- (151)-oriented Ir5Mn8Ti surface (Cmmm): r2SCAN surface energy 2.18 J/m2
- (110)-oriented SnB2S4 surface (P21/c), SnB termination above SnS: r2SCAN surface energy 0.21 J/m2